r2SCAN meta-GGA predicts that tetragonal YZnAl3 (I4mm, #107) has an elastic constant (C11) of 131 GPa, an elastic constant (C12) of 56.4 GPa, an elastic constant (C13) of 58.7 GPa, an elastic constant (C33) of 149 GPa, an elastic constant (C44) of 51.5 GPa and an elastic constant (C66) of 59.0 GPa.

r2SCAN meta-GGA predicts that orthorhombic YMo2SiC (Cmcm, #63) has an elastic constant (C44) of 85.5 GPa, an elastic constant (C55) of 112 GPa and an elastic constant (C66) of 76.4 GPa.

r2SCAN meta-GGA gives HfTiRuIr (F-43m) an elastic constant (C11) of 231 GPa, an elastic constant (C12) of 208 GPa and an elastic constant (C44) of 79.1 GPa.

r2SCAN+U predicts that triclinic CoFeV4O12 (P1, #1) has an elastic constant (C45) of -3.4 GPa, an elastic constant (C46) of -2.3 GPa and an elastic constant (C56) of 4.8 GPa.

r2SCAN meta-GGA gives tetragonal Mg2TiO4 an elastic constant (C11) of 284 GPa, an elastic constant (C12) of 72.2 GPa, an elastic constant (C13) of 127 GPa, an elastic constant (C33) of 222 GPa, an elastic constant (C44) of 108 GPa and an elastic constant (C66) of 50.7 GPa.

r2SCAN meta-GGA gives monoclinic Rh2Al8Si (C2/m, #12) an elastic constant (C11) of 235 GPa, an elastic constant (C12) of 85.1 GPa, an elastic constant (C13) of 68.1 GPa, an elastic constant (C22) of 170 GPa, an elastic constant (C23) of 84.0 GPa and an elastic constant (C33) of 265 GPa.

r2SCAN meta-GGA predicts that monoclinic Y3CuSi3 (C2/m, #12) has an elastic constant (C11) of 184 GPa, an elastic constant (C12) of 60.1 GPa, an elastic constant (C13) of 36.1 GPa, an elastic constant (C22) of 175 GPa, an elastic constant (C23) of 59.2 GPa and an elastic constant (C33) of 196 GPa.

r2SCAN meta-GGA predicts that hexagonal Hf3Mo3As2P (P-62m, #189) has an elastic constant (C11) of 350 GPa, an elastic constant (C12) of 147 GPa, an elastic constant (C13) of 121 GPa, an elastic constant (C33) of 338 GPa and an elastic constant (C44) of 133 GPa.

r2SCAN meta-GGA gives monoclinic Pd4Pt2Zn (C2/m, #12) an elastic constant (C44) of 77.1 GPa, an elastic constant (C55) of 44.1 GPa, an elastic constant (C66) of 94.8 GPa, an elastic constant (C15) of -17.1 GPa, an elastic constant (C25) of 6.0 GPa and an elastic constant (C35) of 20.2 GPa.

r2SCAN+rVV10 predicts that triclinic C24H24O18Yb2 (P-1, #2) has an elastic constant (C11) of 34.5 GPa, an elastic constant (C12) of 22.0 GPa, an elastic constant (C13) of 31.6 GPa, an elastic constant (C22) of 28.6 GPa, an elastic constant (C23) of 26.3 GPa and an elastic constant (C33) of 106 GPa.

r2SCAN meta-GGA gives Cr2Rh9Cu (P4/mmm) an elastic constant (C11) of 362 GPa, an elastic constant (C12) of 182 GPa, an elastic constant (C13) of 177 GPa, an elastic constant (C33) of 362 GPa, an elastic constant (C44) of 168 GPa and an elastic constant (C66) of 172 GPa.

r2SCAN meta-GGA predicts that orthorhombic Y2In5Ge (Pmmm, #47) has an elastic constant (C44) of 15.8 GPa, an elastic constant (C55) of 24.2 GPa and an elastic constant (C66) of 28.1 GPa.